Simulation summary

Crystal & Symmetry & Theory & Phonon entropy at 50 K [J/(mol K)] & Phonon entropy at 100 K [J/(mol K)] & Phonon entropy at 200 K [J/(mol K)] & Phonon entropy at 298 K [J/(mol K)] & Phonon entropy at 600 K [J/(mol K)] & Phonon entropy at 1000 K [J/(mol K)] \\
\hline
FeAu & P4/mmm & DFT-r2SCAN & 11.0 & 31.0 & 60.2 & 79.0 & 113.2 & 138.6 \\
tetragonal Cd$_{2}$OSe & I$\bar{4}$2d, no. 122 & DFT-r2SCAN & 25.6 & 59.6 & 110.0 & 144.8 & 211.2 & 261.2 \\
rhombohedral Li$_{4}$TaNb$_{3}$O$_{12}$ & R3, no. 146 & DFT-r2SCAN & 14 & 66 & 214 & 350 & 646 & 888 \\
monoclinic As$_{2}$TeSe$_{6}$ & C2/m, no. 12 & r2SCAN+rVV10 & 52.2 & 146.7 & 279.9 & 365.4 & 519.3 & 633.6 \\